We ran vdW-DF2 on cubic Laves phase cerium dialuminide and found that its total spin moment is 1.09 μB per formula unit. We ran r2SCAN on Ni2IrB (Cmcm, orthorhombic) and found that its net magnetic moment is 0.67 μB per formula unit. When CaAl2C2 (P-3m1, trigonal) is calculated with HSEsol, the total magnetization per formula unit is 0.00 μ_B. We ran r2SCAN+rVV10 on LiCuTe (P4/nmm, tetragonal) and found that its magnetic moment is 0.00 μB per formula unit. We ran PBE on Y3Sc3NiTe2 (P-62m, hexagonal) and found that its total magnetization per formula unit is 0.56 μ_B. When Tb5SnTe5 (C2/m, monoclinic) is calculated with r2SCAN+rVV10 (remark: 4f moments left out), the magnetic moment is 0.00 μB/formula unit. We ran HSE06 on Co6BSn2 (Fm-3m, cubic) (remark: doubtful: the run may have ended in a false, metastable or unconverged electronic or spin state; other calculations of this phase find no net moment) and found that its total magnetic moment per formula unit is 6.70 μB. We ran RPBE on NiVSbO6 (Cc) (remark: not the ground state) and found that its total magnetization per formula unit is 2.00 μ_B.